Compound & Space group & Theory & Remark & Result \\
\hline
MoO3 & Ima2, orthorhombic & r2SCAN+rVV10 & - & unit cell volume 214.6 Å³; number of formula units Z 4; volume per atom 13.41 Å³ \\
ordered Cd0.5Hg0.5S & P3m1, trigonal & PBEsol & - & unit cell volume 100.4 Å³; number of atoms in the cell 4; volume per atom 25.11 Å³ \\
Nd2CN2O2 & P-3m1, trigonal & r²SCAN & - & conventional cell volume 108.1 Å³; number of atoms in the cell 7 \\
PbBe2P2 & P-3m1, trigonal & LAK & - & cell volume V (5 atoms) 88.19 Å³ \\
SrCuSb & P63/mmc, hexagonal & PBEsol & - & unit-cell volume 151.0 Å³; number of atoms in the cell 6 \\
In2TeS & Cm & r2SCAN+rVV10 & - & volume of the conventional unit cell 506.1 Å³; number of formula units Z 4; volume per atom 31.63 Å³ \\
NbSi & Cmmm, orthorhombic & LDA & - & unit-cell volume (Z = 2) 60.58 Å³; volume per atom 15.14 Å³ \\
MnVO4 & Cmmm & PBEsol & doubtful & volume of the conventional unit cell 112.7 Å³; number of atoms in the cell 12 \\
InAl4N2P3 & R3m & r²SCAN & - & cell volume V (hexagonal axes) 516.3 Å³; number of formula units Z 3; volume per atom 17.21 Å³ \\
Na3AgO2 & Ibam, orthorhombic & PBE & - & unit-cell volume 363.8 Å³; number of formula units Z 4 \\
Ca2NCl & R-3m & vdW-DF2 & - & volume of the conventional unit cell (hexagonal axes) 241.0 Å³; number of formula units Z 3 \\
TiWO5 & Amm2, orthorhombic & PBE & - & unit-cell volume 186.1 Å³; number of formula units Z 2; volume per atom 13.29 Å³ \\
wurtzite AlN & P63mc, hexagonal & r²SCAN & - & unit cell volume (4 atoms) 41.61 Å³ \\
TaGe2Sb & R3m, rhombohedral & PBEsol & - & cell volume (hexagonal axes, 12 atoms) 241.9 Å³; volume per atom 20.16 Å³ \\
Bi3O4Cl & C2/c, monoclinic & r²SCAN & - & volume of the conventional unit cell 610.9 Å³; number of atoms in the cell 32; volume per atom 19.09 Å³ \\
Mn6NaZnN2 & P4/mmm, tetragonal & LDA & - & cell volume V (10 atoms) 105.8 Å³; volume per atom 10.58 Å³ \\
full-Heusler Rh2MnSn & - & vdW-DF-cx & - & unit cell volume (Z = 4) 239.2 Å³; volume per atom 14.95 Å³ \\
FeNi & R-3m & PBEsol & - & conventional cell volume (hexagonal axes, Z = 3) 64.62 Å³ \\
NbV3Rh4In2 & Amm2 & HISS & - & cell volume 300.1 Å³; number of atoms in the cell 20 \\
Ni2Mn3O8 & P63mc, hexagonal & r2SCAN+U & - & cell volume 263.1 Å³; number of atoms in the cell 26 \\
Hf3TiSe8 & P1 & HSE06 & - & unit cell volume 263.4 Å³; number of formula units Z 1 \\
La5S4Br & R-3m, rhombohedral & r2SCAN+rVV10 & - & unit cell volume (hexagonal axes, 30 atoms) 775.2 Å³ \\
MgPbSSe & P-6m2, hexagonal & r²SCAN & - & unit cell volume 188.1 Å³; number of atoms in the cell 8 \\
ScGaO3 & P63/mmc, hexagonal & r²SCAN & - & volume of the unit cell (Z = 2) 109.9 Å³ \\
SrCu2Ge2 & I4/mmm, tetragonal & SevenNet-l3i5 (machine-learned potential) & - & volume of the conventional unit cell (Z = 2) 189.0 Å³ \\
LiCuCr2O4 & P-3m1, trigonal & r2SCAN+U & - & volume of the unit cell (8 atoms) 78.24 Å³; volume per atom 9.780 Å³ \\
BeSnAsP & Cc, monoclinic & HSE06 & - & conventional cell volume 333.6 Å³; number of formula units Z 4 \\
1T-TaSe2 & P-3m1 & PBE+D3(BJ) & - & volume of the conventional unit cell 62.96 Å³; number of formula units Z 1 \\
NiPtCu6 & P4/mmm, tetragonal & PBEsol & - & cell volume (Z = 1) 93.87 Å³ \\
FePbGe & Ima2, orthorhombic & PBEsol & - & cell volume V (12 atoms) 208.5 Å³ \\
Mg2LaTaO6 & R-3, rhombohedral & PBEsol & - & unit cell volume (hexagonal axes, 30 atoms) 383.1 Å³ \\
Ge2As2S6ClF & P-1 & HSE06+D3 & - & unit cell volume (Z = 2) 560.9 Å³ \\